Calculated properties

Pb2HfZrO6 (P4/mmm) by PBEsol → cell volume (10 atoms) 140.9 Å³
AgCaGe2 (P2_1/m, #11) by LDA → cell volume (Z = 2) 160.6 Å³